| Compound | Functional | Remark | Young's contact angle [°] |
|---|---|---|---|
| Au(111)–valentinite-structured Sb2O3(100) interface | r2SCAN+rVV10 | this method failed a lab check: a work of adhesion's change between two substrates | 127 |